- CSe4Y5 (I4/mmm): DFT-r2SCAN convex hull distance ΔE_hull 83 meV/atom, E_coh 5.56 eV atom⁻¹, density of states at the Fermi level 0.34 per eV per atom, band value of the electronic specific heat coefficient 8.1 mJ/(mol K²), volumetric mass density 5.66 g/cm3
- ScNiRhSi2 (I-4m2): DFT-r2SCAN convex hull distance ΔE_hull 29 meV/atom, E_coh 5.61 eV atom⁻¹, density of states at the Fermi level 0.56 per eV per atom, band value of the electronic specific heat coefficient 6.60 mJ/(mol K²), volumetric mass density 6.00 g/cm3